Calculated properties

Q: What does r²SCAN give for Ga$_4$AgCa (space group Cmcm, no. 63)?
A: The ρλ along the worst axis is 26.8 ×10⁻¹⁶ Ω m².

Task: estimate the GGA-PBEsol result for Ba$_3$As$_2$Bi (space group P-62m, no. 189).
Answer: lowest ω$_{opt}$(Γ) (< 0 if imaginary) 33.09 cm-1

Task: estimate the r²SCAN result for WAl$_6$O$_{12}$(0001) (space group R32, no. 155).
Answer: γ$_{surf}$ 1.3 J m⁻²

Task: estimate the r²SCAN result for Ti$_2$Sc (space group Cmcm, no. 63).
Answer: net magnetization 0.0 μB per atom

Task: estimate the r²SCAN result for a random alloy of Zr0.25Sc0.75B12 (space group Fm-3m).
Answer: ΔE$_f$ -0.2 eV/atom

Q: What does r2SCAN+rVV10 give for AuAsSe$_4$ (space group P-1, no. 2)?
A: The energy above hull (E$_{hull}$) is 112 meV/atom, the energy of cohesion is 2.92 eV/atom, the mass density is 5.60 g/cm^3 and the formation energy E$_f$ calculated with spin–orbit coupling (SOC) is 0.021 eV/atom.

Q: What does r2SCAN+rVV10 with HSE06 band edges give for a missing Ag atom (v_Ag) in AgCuAl2Te4 (silver copper aluminum telluride) (space group I-42m) (optimal growth conditions for forming the defect)?
A: The charge-state 0 formation energy (E$_F$ at the VB maximum) is 0.41 eV and the charge-state -1 formation energy (E$_F$ at the VB maximum) is 0.48 eV.

Q: What does r2SCAN+rVV10 give for a random substitutional alloy of Ti$_{0.515}$Sn$_{0.485}$Se$_2$ (space group P-3m1, no. 164)?
A: The ΔE$_f$ is -0.8 eV/atom.

Task: estimate the r²SCAN result for ZnCu$_2$SiSe$_4$ (space group I-4, no. 82).
Answer: second-order elastic constant C$_{16}$ -0.6 GPa

Task: estimate the r2SCAN+rVV10 with HSE06 band edges result for a silicon atom occupying a vanadium lattice site in beta-V$_2$O$_5$ (crystallographic site 2e, x/a = 0.2, y/b = 0.25, z/c = 0.4).
Answer: N$_{unpaired}$ (q = +2) 1, N$_{unpaired}$ (q = +1) 0.00 and N$_{unpaired}$ (q = -1) 0.00

Q: What does r2SCAN+rVV10 give for NaTlOsBr6 (space group P-31c)?
A: The closest Os–Br contact distance is 2.49 Å, the closest Na–Br contact distance is 2.90 Å and the closest Tl–Br contact distance is 3.20 Å.

Task: estimate the r²SCAN result for Li$_2$SeO$_4$·H$_2$O (space group P2$_1$, no. 4) (remark: signs depend on the cell's orientation).
Answer: piezoelectric strain constant d34 5.2 pC/N and piezoelectric strain constant d36 0.8 pC/N

Task: estimate the r²SCAN result for RuTc (space group P-6m2, no. 187).
Answer: net magnetization 0.0 μB per atom

Q: What does r²SCAN give for GaZn$_4$Cu$_4$ (space group I4/mmm, no. 139)?
A: The ρλ along the worst axis is 8.58 ×10⁻¹⁶ Ω m².

Task: estimate the AM05 result for Pt$_7$Zr$_4$Ge$_6$ (space group Im-3m, no. 229) (remark: doubtful: it includes the strain energy of another functional's geometry).
Answer: ΔE$_f$ -0.8 eV/atom

Task: estimate the r²SCAN result for KLiSe (space group P4/nmm) (at 300 K).
Answer: κ$_{ph}$ 3.8 W/mK, isotopically pure lattice thermal conductivity 4.0 W/mK, phonon thermal conductivity κ$_{ph}$ in grains of size 100 nm 3.1 W/mK, thermal diffusivity α (lattice only) 2.4 mm²/s, C$_V$ per unit volume 1.58 MJ/(m³ K) and anharmonic linewidth/frequency (heat-capacity-weighted, %) 1.9

Task: estimate the PBEsol+U result for IrMgGd$_2$O$_6$ (space group P2$_1$/c, no. 14).
Answer: highest infrared-active longitudinal optical mode frequency 651 cm-1

Q: What does r²SCAN give for TaRhZn (space group P63/mmc)?
A: The ε$_1$ at 633 nm is -0.73 and the imaginary part of the dielectric constant at a wavelength of 633 nm is 23.

Task: estimate the r2SCAN+rVV10 result for Ir$_3$La$_8$PTe$_4$ (space group R-3m, no. 166).
Answer: plasma frequency ω$_p$ 2.26 eV, root-mean-square Fermi velocity 3.04 ×10⁵ m/s, product of electrical resistivity ρ and carrier mean free path λ 31.8 ×10⁻¹⁶ Ω m², minimum plasma frequency 2.03 eV, largest principal value of ω$_p$ 2.65 eV and electrical resistivity times electron mean free path (ρ·λ) for transport along the best axis 24.0 ×10⁻¹⁶ Ω m²

Task: estimate the GGA-PBEsol result for PbO$_2$ (space group I4/m, no. 87).
Answer: lowest ω$_{opt}$(Γ) (< 0 if imaginary) 47.07 cm-1

Q: What does r²SCAN give for PtIrRhNi (space group P4mm, no. 99)?
A: The net magnetization is 0.0 μB per atom.

Task: estimate the DD-r2SCANH result for TiGeO4 (space group Pmc21).
Answer: computed band gap E$_g$ 5.4 eV

Task: estimate the r2SCAN shifted to the HSE06 gap result for PaLi$_5$O$_5$ (space group C2/m, no. 12).
Answer: principal index of refraction at λ = 589 nm with vibration direction 16° from c 1.79, refractive index along the b axis at 589 nm 1.80 and 589 nm refractive index along an indicatrix axis inclined at 37° to a 1.83

Q: What does r2SCAN+rVV10 give for Cs6PbS4 (space group P63mc)?
A: The √⟨u²⟩ per Cartesian component for Cs at 298 K is 0.188 Å, the √⟨u²⟩ per Cartesian component for Pb at 298 K is 0.147 Å and the √⟨u²⟩ per Cartesian component for S at 298 K is 0.183 Å.